DFT results

- GaMgPt$_{6}$ (P4/mmm): DFT (r2SCAN) volume of the unit cell 121.0 Å³, number of atoms in the cell 8
- wolframite-type indium vanadate (P2/c): DFT (PBEsol) conventional cell volume (Z = 2) 131.7 Å³
- AlMo$_{5}$W$_{3}$ (Imm2): DFT (r2SCAN) unit-cell volume 281.7 Å³, number of formula units Z 2, volume per atom 15.65 Å³
- AuHg$_{2}$InTe$_{4}$ (I$\bar{4}$2m): PET-OMAD-S (machine-learned potential) unit-cell volume (16 atoms) 539.1 Å³
- TiIrCdAl (F-43m): BLYP unit cell volume (16 atoms) 268.3 Å³
- CdMnS$_{2}$Sb$_{2}$ (Pm): DFT (LDA) cell volume (Z = 1) 121.5 Å³
- LiRh (Pm-3m): DFT (r2SCAN) unit-cell volume 24.08 Å³, number of atoms in the cell 2
- MgZr4Zn (P4/mmm): DFT (r2SCAN) unit cell volume (6 atoms) 131.2 Å³
- body-centered cubic silver: DFT (PBEsol) unit cell volume 33.47 Å³, number of atoms in the cell 2
- H$_{2}$InO$_{6}$Pu (P$\bar{1}$): DFT (r2SCAN) unit cell volume 115.7 Å³, number of formula units Z 1, volume per atom 11.57 Å³
- As$_{2}$Mg$_{2}$PSbSn$_{2}$ (P1): SevenNet-0 (machine-learned potential) volume of the conventional unit cell 468.0 Å³, number of formula units Z 2, volume per atom 29.25 Å³
- lithium thioindate (Pna2$_{1}$): r2SCAN+D3(BJ)-ATM volume of the unit cell 360.2 Å³, number of formula units Z 4